Cd5O6Zn (No. 12) by r2SCAN with spin–orbit coupling (remark: The undoped crystal's own electrons and holes change the coefficient by 10 μV/K or more up to 10¹⁹ per cm³ at 300 K, up to 10²⁰ at 600 K and up to 10²⁰ at 900 K, and the second set's often at heavier doping and lower temperature too. Those values, of which some even have their sign reversed, hang on the gap, and on giving electrons and holes the same relaxation time. r2SCAN usually makes a gap too narrow. HSE06 gives these bands a gap of 1.02 eV) → undoped conductivity over relaxation time (third, 300 K) 0.092 ×10¹⁸ per Ω m s, undoped conductivity over relaxation time (third, 600 K) 1.4 ×10¹⁸ per Ω m s, undoped conductivity over relaxation time (third, 900 K) 4.1 ×10¹⁸ per Ω m s
half-Heusler PdSbSc by r2SCAN with spin–orbit coupling (remark: The undoped crystal's own electrons and holes change the coefficient by 10 μV/K or more up to 10¹⁸ per cm³ at 300 K, up to 10¹⁹ at 600 K and up to 10²⁰ at 900 K, and the second set's often at heavier doping and lower temperature too. Those values hang on the gap, and on giving electrons and holes the same relaxation time. HSE06 gives these bands a gap of 0.40 eV) → undoped conductivity over relaxation time (300 K) 0.021 ×10¹⁸ per Ω m s, undoped conductivity over relaxation time (600 K) 0.79 ×10¹⁸ per Ω m s, undoped conductivity over relaxation time (900 K) 3.3 ×10¹⁸ per Ω m s
MoP4 (C2/c) by r2SCAN with spin–orbit coupling (remark: The undoped crystal's own electrons and holes change the coefficient by 10 μV/K or more up to 10²⁰ per cm³ at 300 K, up to 10²⁰ at 600 K and up to 10²⁰ at 900 K, and the second set's often at heavier doping and lower temperature too. Those values, of which some even have their sign reversed, hang on the overlap, and on giving electrons and holes the same relaxation time. r2SCAN can close a real gap. HSE06 gives these bands a gap of 0.03 eV) → undoped conductivity over relaxation time (best conducting, 300 K) 21 ×10¹⁸ per Ω m s, undoped conductivity over relaxation time (best conducting, 600 K) 25 ×10¹⁸ per Ω m s, undoped conductivity over relaxation time (best conducting, 900 K) 31 ×10¹⁸ per Ω m s, undoped conductivity over relaxation time (second, 300 K) 20 ×10¹⁸ per Ω m s, undoped conductivity over relaxation time (second, 600 K) 23 ×10¹⁸ per Ω m s, undoped conductivity over relaxation time (second, 900 K) 27 ×10¹⁸ per Ω m s
CuS3Sb (No. 148) by HSE06 with spin–orbit coupling → undoped conductivity over relaxation time (600 K) 0.0017 ×10¹⁸ per Ω m s, undoped conductivity over relaxation time (900 K) 0.051 ×10¹⁸ per Ω m s
AlCu2InSe4 (No. 82) by r2SCAN with spin–orbit coupling (remark: The undoped crystal's own electrons and holes change the coefficient by 10 μV/K or more up to 10¹⁸ per cm³ at 600 K and up to 10¹⁹ at 900 K, and the second set's often at heavier doping and lower temperature too. Those values, of which some even have their sign reversed, hang on the gap, and on giving electrons and holes the same relaxation time. r2SCAN usually makes a gap too narrow. HSE06 gives these bands a gap of 1.42 eV) → undoped conductivity over relaxation time (a, 600 K) 0.010 ×10¹⁸ per Ω m s, undoped conductivity over relaxation time (a, 900 K) 0.16 ×10¹⁸ per Ω m s, undoped conductivity over relaxation time (c, 600 K) 0.0091 ×10¹⁸ per Ω m s, undoped conductivity over relaxation time (c, 900 K) 0.14 ×10¹⁸ per Ω m s
MgHgSe2 (Pmn21) by HSE06 with spin–orbit coupling → undoped conductivity over relaxation time (900 K) 0.0017 ×10¹⁸ per Ω m s
CS3Tl2 (No. 15) by r2SCAN with spin–orbit coupling → undoped conductivity over relaxation time (best conducting, 900 K) 0.00090 ×10¹⁸ per Ω m s, undoped conductivity over relaxation time (second, 900 K) 0.00085 ×10¹⁸ per Ω m s, undoped conductivity over relaxation time (third, 900 K) 0.00054 ×10¹⁸ per Ω m s
Ba2HfO6Pd (No. 225) by r2SCAN with spin–orbit coupling (remark: The undoped crystal's own electrons and holes change the coefficient by 10 μV/K or more up to 10¹⁸ per cm³ at 900 K, and the second set's often at heavier doping and lower temperature too. Those values hang on the gap, and on giving electrons and holes the same relaxation time. r2SCAN usually makes a gap too narrow. HSE06 gives these bands a gap of 2.85 eV) → undoped conductivity over relaxation time (900 K) 0.0059 ×10¹⁸ per Ω m s
Cd4SSe2Te (No. 121) by r2SCAN with spin–orbit coupling (remark: The undoped crystal's own electrons and holes change the coefficient by 10 μV/K or more up to 10¹⁸ per cm³ at 900 K, and the second set's often at heavier doping and lower temperature too. Those values hang on the gap, and on giving electrons and holes the same relaxation time. r2SCAN usually makes a gap too narrow. HSE06 gives these bands a gap of 1.43 eV) → undoped conductivity over relaxation time (a, 600 K) 0.00019 ×10¹⁸ per Ω m s, undoped conductivity over relaxation time (a, 900 K) 0.0098 ×10¹⁸ per Ω m s, undoped conductivity over relaxation time (c, 600 K) 0.00020 ×10¹⁸ per Ω m s, undoped conductivity over relaxation time (c, 900 K) 0.010 ×10¹⁸ per Ω m s
Ba6BiP3 (P21/m) by HSE06 with spin–orbit coupling → undoped conductivity over relaxation time (600 K) 0.0029 ×10¹⁸ per Ω m s, undoped conductivity over relaxation time (900 K) 0.061 ×10¹⁸ per Ω m s